First-principles data

| Compound | Symmetry | System | Theory | Remark | Result |
|---|---|---|---|---|---|
| Au2AgCu2Ga2 | C2/m | - | r2SCAN | - | average DOS within approximately ±0.2 eV of the Fermi level 0.254 states/eV per atom |
| cubic TiRh$_{2}$Al | Fm$\bar{3}$m | - | r2SCAN | - | average DOS within approximately ±0.2 eV of the Fermi level 0.758 states/eV per atom; mean Fermi velocity ⟨v$_{F}$⟩ 2.788 10⁵ m/s; C11 195.6 GPa; C12 222.0 GPa; C44 101.7 GPa |
| Nb3FeCu | Fmmm | -2.25% biaxial strain in the (001) plane, other dimensions held | r2SCAN | - | average DOS within approximately ±0.2 eV of the Fermi level 1.085 states/eV per atom; strain energy per atom 18.73 meV atom⁻¹; average in-plane stress (tensile positive) -8.456 GPa |
| tetragonal Mo$_{2}$RhCo | P4/mmm | - | WC | - | average DOS within approximately ±0.2 eV of the Fermi level 0.582 states/eV per atom; mean Fermi velocity ⟨v$_{F}$⟩ 5.733 10⁵ m/s |
| hexagonal CaRh$_{3}$Sn$_{2}$ | P6/mmm | - | WC | doubtful | average DOS within approximately ±0.2 eV of the Fermi level 0.397 states/eV per atom |
| tetragonal CaLiAs | I4/mmm | - | OFR2 | - | average DOS within approximately ±0.2 eV of the Fermi level 0.155 states/eV per atom |
| trigonal Ti$_{2}$TaMo$_{3}$ | P3m1 | - | PBEsol | - | average DOS within approximately ±0.2 eV of the Fermi level 1.134 states/eV per atom; Hill shear modulus 60.75 GPa; Young's modulus E in the Hill approximation 165.9 GPa; C11 278.1 GPa; C12 176.2 GPa; C13 168.6 GPa |
| Sc$_{2}$NiGa | - | slab cut parallel to the (110) plane, around 9 Å in thickness, indices relative to the ordered structure's axes, outermost Ni exchanged for Cu | HSE06 | - | average DOS within approximately ±0.2 eV of the Fermi level 0.606 states/eV per atom |